Calculated properties

r2SCAN+rVV10 predicts that lanthanum gadolinium lead carbide (La4Gd2Pb2C) [I4/mmm, tetragonal] has a volume of the unit cell of 513.9 Å³ and a number of atoms in the cell of 18.
rev-vdW-DF2 predicts that Sc2Zr2Cu intermetallic [I4/mmm, tetragonal] has a cell volume V of 204.9 Å³, a number of atoms in the cell of 10 and a volume per atom of 20.49 Å³.
MACE-MPA-0 (machine-learned potential) predicts that Zr2Ta3Fe intermetallic [R-3m, rhombohedral] has a unit cell volume (hexagonal axes) of 333.4 Å³, a number of formula units Z of 3 and a volume per atom of 18.52 Å³.
MS0 gives Mg2ZnAl2 [P2/m] (remark: doubtful: it relaxed to a cell whose proportions differ from the given one's by over 8%) a volume of the unit cell of 92.11 Å³ and a number of atoms in the cell of 5.
r²SCAN gives Li3BrCl2 [Fdd2] a cell volume of 2100 Å³, a number of formula units Z of 16 and a volume per atom of 21.87 Å³.
PBEsol predicts that PbZnSSe [R3m, rhombohedral] has a volume of the unit cell (hexagonal axes, Z = 3) of 262.1 Å³ and a volume per atom of 21.84 Å³.
r2SCAN+rVV10 predicts that Bi3B5O12 [Pnma, orthorhombic] has a volume of the unit cell (Z = 4) of 928.0 Å³.
r²SCAN predicts that MoPt2-type VPt2 [Immm] has a unit cell volume of 86.41 Å³, a number of formula units Z of 2 and a volume per atom of 14.40 Å³.